First-principles data

* Gd$_7$TiTa$_8$O$_{32}$ [C2]: r2SCAN meta-GGA unit cell volume (96 atoms) 1204 Å³, volume per atom 12.54 Å³
* Cd3SSeTe [Imm2, no. 44]: PET-OMat-S (machine-learned potential) cell volume V (Z = 2) 367.2 Å³, volume per atom 30.60 Å³
* VNi$_2$Al$_3$ [P4/mmm]: SG4 cell volume V (Z = 1) 74.99 Å³
* lutetium nickel borocarbide (LuNi$_2$B$_2$C) [I4/mmm]: rVV10 conventional cell volume 129.0 Å³, number of formula units Z 2, volume per atom 10.75 Å³
* SrAg$_2$SnS$_4$ [I222]: DFT (PBEsol) unit cell volume 368.8 Å³, number of atoms in the cell 16
* Li2IrBr5Cl [P1]: optPBE-vdW unit-cell volume (9 atoms) 223.5 Å³
* Bi$_3$ScS$_6$ [R$\bar{3}$]: HSE06 hybrid DFT unit cell volume (hexagonal axes, Z = 6) 1589 Å³
* BaZr$_3$O$_4$F$_6$ [Fm$\bar{3}$m]: r2SCAN meta-GGA unit cell volume (Z = 8) 1343 Å³, volume per atom 11.99 Å³
* CrAl [P4/nmm]: PET-OMat-S (machine-learned potential) unit cell volume 52.54 Å³, number of atoms in the cell 4
* InAl$_5$P$_3$As$_3$ [Cm]: GFN1-xTB (tight binding) unit cell volume 534.6 Å³, number of formula units Z 2
* lanthanum dititanate (La$_2$Ti$_2$O$_7$) [Cmc2$_1$]: r2SCAN+rVV10 unit cell volume (44 atoms) 551.8 Å³
* spinel zinc gallate [Fd$\bar{3}$m]: rVV10 volume of the conventional unit cell 613.6 Å³, number of atoms in the cell 56, volume per atom 10.96 Å³
* In$_2$AlAs$_2$Sb [Cm]: HSE06 hybrid DFT unit cell volume 340.9 Å³, number of atoms in the cell 12
* zinc-blende CdTe [F-43m]: DFT (PBEsol) volume of the conventional unit cell (Z = 4) 274.8 Å³
* LaRuGeSi$_2$ [Fmm2]: r2SCAN+SOC unit cell volume (20 atoms) 374.2 Å³, volume per atom 18.71 Å³
* CaCo$_2$Si$_2$ [I4/mmm]: r2SCAN meta-GGA cell volume (10 atoms) 147.7 Å³
* SnSi$_3$S$_8$ [P1]: r2SCAN+rVV10 unit cell volume 277.2 Å³, number of formula units Z 1
* LuScSe$_2$BrCl [Pmm2]: rVV10 cell volume V (6 atoms) 165.1 Å³
* Hf$_6$CSb [R$\bar{3}$]: r2SCAN meta-GGA conventional cell volume (hexagonal axes) 480.7 Å³, number of atoms in the cell 24
* PtPdGe4 [P4/mmm]: r2SCAN meta-GGA unit-cell volume (6 atoms) 108.9 Å³, volume per atom 18.16 Å³
* MgZnSn$_2$Sb$_4$ [I$\bar{4}$]: SG4 cell volume 1560 Å³, number of atoms in the cell 48
* Ac$_2$SeSBr$_2$ [P$\bar{4}$m2]: r2SCAN+D3(BJ) volume of the unit cell (6 atoms) 194.3 Å³
* CrVO4-type indium phosphate: r2SCAN0 volume of the unit cell (Z = 4) 286.8 Å³
* NdInVN$_3$ [Pca2$_1$]: r2SCAN meta-GGA unit cell volume 713.3 Å³, number of atoms in the cell 48, volume per atom 14.86 Å³